Computed values

## C18H14N4S3 in C2/c
r2SCAN+rVV10 results
DOS effective mass m_d* of the conduction band: 8.3 m_e
conduction-band effective DOS at room temperature: 6e+20 cm^-3
energy separation between the two lowest conduction bands: 0.00 eV
hole effective mass: 2.8 m_e
hole DOS mass m_dh: 4.9 m_e
valence band effective density of states N_v at room temperature: 2.7e+20 cm^-3

## Zn3Fe2(SeO3)6 in P21/c, no. 14
r2SCAN+U results
DOS effective mass m_d* of the conduction band: 24 m_e
conduction-band effective DOS at room temperature: 3e+21 cm^-3
splitting between the lowest CB and the next like-spin CB: 0.00 eV
hole effective mass: 5.1 m_e
hole DOS mass m_dh: 5.0 m_e
valence band effective density of states N_v at room temperature: 2.8e+20 cm^-3

## C12H7ClFN3 in P-1, no. 2
r2SCAN+rVV10 results
DOS effective mass m_d* of the conduction band: 8.7 m_e
conduction-band effective DOS at room temperature: 6.4e+20 cm^-3
energy separation between the two lowest conduction bands: 0.11 eV
hole effective mass: 30 m_e
hole DOS mass m_dh: 12 m_e
valence band effective density of states N_v at room temperature: 1.1e+21 cm^-3

## KCaScBr6 in P-31c
r2SCAN+rVV10 results
DOS effective mass m_d* of the conduction band: 27 m_e
conduction-band effective DOS at room temperature: 3.5e+21 cm^-3
energy separation between the two lowest conduction bands: 0.00 eV
hole effective mass: 4.0 m_e
hole DOS mass m_dh: 10 m_e
valence band effective density of states N_v at room temperature: 8.3e+20 cm^-3